DFT results

TiNb₂WMoTc₂ [Pnma]; DFT-r2SCAN; unit cell volume (Z = 4): 444.4 Å³; volume per atom: 15.87 Å³
Hf6Ga2C [P4/mmm]; DFT-HSE06; unit-cell volume (9 atoms): 169.1 Å³; volume per atom: 18.79 Å³
Zn₂SiO₄ phase II; MACE-MPA-0+D3(BJ) (machine-learned potential); volume of the conventional unit cell (28 atoms): 325.1 Å³
Fe₂IrAu [C2/m]; DFT-r2SCAN; cell volume V: 113.2 Å³; number of formula units Z: 2
YCu₃O₃ [Im-3]; DFT-r2SCAN; conventional cell volume: 736.4 Å³; number of atoms in the cell: 56
Ba₄Cd₄SiGe₃ [I4mm]; DFT-PBEsol; unit cell volume: 664.3 Å³; number of atoms in the cell: 24
K2OsO2Cl4 [I4/mmm]; DFT-r2SCAN; cell volume V: 426.8 Å³; number of formula units Z: 2; volume per atom: 23.71 Å³
CdZnO₂ [P3m1]; PET-OMAD-S (machine-learned potential); cell volume: 166.3 Å³; number of atoms in the cell: 12
K3Ca12Bi4Se3Br9 [Pm-3n]; DFT-r2SCAN; unit cell volume: 1961 Å³; number of atoms in the cell: 62
Ge₃Sn₂C₃ [P3m1]; PET-OMat-S (machine-learned potential); conventional cell volume: 133.4 Å³; number of formula units Z: 1
α-quartz SiO2 [P3221]; DFT-PBEsol; cell volume: 115.4 Å³; number of formula units Z: 3; volume per atom: 12.82 Å³
BaAuCdGe2 [I-4m2]; SCAN+rVV10; unit-cell volume (Z = 2): 228.8 Å³; volume per atom: 22.88 Å³
AlGaZnO₄ [Imma]; DFT-r2SCAN; cell volume V: 276.3 Å³; number of formula units Z: 4; volume per atom: 9.867 Å³
Ru₂Ni₃Si₅ [Cmmm]; MACE-MPA-0 (machine-learned potential); volume of the conventional unit cell (Z = 2): 235.7 Å³; volume per atom: 11.78 Å³
Cs₂GeSe₃ [C2/m]; DFT-HSE06; unit cell volume: 955.7 Å³; number of formula units Z: 4; volume per atom: 39.82 Å³
LiMg₃Hf₄Co₆ [Pm]; PET-OMat-S (machine-learned potential); cell volume V: 223.3 Å³; number of atoms in the cell: 14
Cs₃PmAc₂Se₆ [C2/m]; r²SCAN+rVV10; volume of the conventional unit cell (Z = 2): 880.1 Å³; volume per atom: 36.67 Å³
In₂GaSb₂Bi [Imm2]; DFT-PBEsol; unit-cell volume (12 atoms): 404.0 Å³
Mg₁₇OsS₁₈ [P4/mmm]; r²SCAN+rVV10; volume of the conventional unit cell: 620.3 Å³; number of formula units Z: 1
Th₂NiBi₂F₂ [P-4m2]; DFT-r2SCAN; unit cell volume: 147.4 Å³; number of atoms in the cell: 7; volume per atom: 21.06 Å³
K₂BaPb₃O₈ [R3m]; DFT-r2SCAN; unit cell volume (hexagonal axes): 756.4 Å³; number of formula units Z: 3; volume per atom: 18.01 Å³
Y₃Cd₄Al₂ [C2/m]; DFT-HSE06; unit cell volume (18 atoms): 423.7 Å³
Cd₂HgS₃ [P3m1]; Stillinger-Weber (force field); volume of the unit cell: 149.6 Å³; number of formula units Z: 1
Pd7Ge2Si2 [P3m1]; DFT-r2SCAN; unit cell volume (Z = 1): 175.9 Å³; volume per atom: 15.99 Å³